Simulation summary

Task: estimate the r2SCAN+rVV10 result for tetragonal GeO₄Sn (I4̄, #82).
Answer: bulk modulus B_0 19 GPa

Task: estimate the PBEsol result for the (131) surface of La6As5Te (C2/m).
Answer: electron work function 3.35 eV

Q: What does r2SCAN+rVV10 give for Ca3Ce2ThP6 (C2/m)?
A: The hole effective mass at 2 degrees from the direction perpendicular to the ab plane is 1.3 m0 and the hole effective mass perpendicular to that direction is 1.2 m0.

Task: estimate the r2SCAN+rVV10 shifted to the HSE06 gap result for Rb(NH3)2I (C2/c).
Answer: direct optical absorption onset E_onset at 1 μm⁻¹ 4.84 eV, calculated optical absorption onset relative to E_g 0.07 eV, direct optical absorption onset E_onset at 10 μm⁻¹ 5.60 eV, direct optical absorption coefficient α at λ = 589 nm 0.00 per μm and ideal solar cell efficiency η (thickness L = 0.5 μm, direct absorption) 0.0 %

Q: What does HSE06 give for the Cu_Zn-S_O complex in zincite (OZn) (remark: Cu_Zn–S_O can rearrange into a lower defect)?
A: The binding energy of the complex (energy cost of separating the pair) for Cu_Zn⁺ + S_O⁰ + h⁺ → (Cu_Zn-S_O)²⁺ is 0.93 eV, the binding energy of the complex (energy cost of separating the pair) for Cu_Zn⁺ + S_O⁰ → (Cu_Zn-S_O)⁺ is 0.54 eV and the binding energy of the complex (energy cost of separating the pair) for Cu_Zn⁰ + S_O⁰ → (Cu_Zn-S_O)⁰ is 0.23 eV.

Task: estimate the vdW-DF-cx result for CInTi₂ MAX phase.
Answer: C33 263 GPa, C44 93.4 GPa and C66 114 GPa

Task: estimate the PBEsol result for monoclinic Pb₄S₃Te (C2/m, #12) (-0.75% uniaxial strain parallel to [100]).
Answer: calculated E_gap 0.28 eV

Q: What does N12 give for rhombohedral Cu₃Y₂Zn (R3̄m, #166)?
A: The formation energy is -0.16 eV per atom.

Task: estimate the MS1 result for trigonal Fe₂GeNi₃ (P3̄m1, #164) (remark: doubtful: the cells may differ in a second way, such as a distortion that only some of them made, so their differences needn't come from the stated change).
Answer: near-Fermi-level density of states (DOS, window half-width ≈ 0.4 eV) 0.599 states/eV per atom, spin polarization around the Fermi energy -34.12 % and largest single-site spin moment (m_max) 2.933 μB

Task: estimate the r²SCAN result for CaAg4P2 (R-3m).
Answer: ρλ along the worst axis 139 ×10⁻¹⁶ Ω m²

Task: estimate the r2SCAN+rVV10 result for trigonal Cs₃I₉Li₂Sn (P3̄m1, #164).
Answer: atomic volume 41.1 Å³/atom

Task: estimate the r2SCAN and HSE06 result for cubic AlAuCr₄S₈ (F4̄3m, #216).
Answer: total (electronic + ionic) dielectric constant 10.8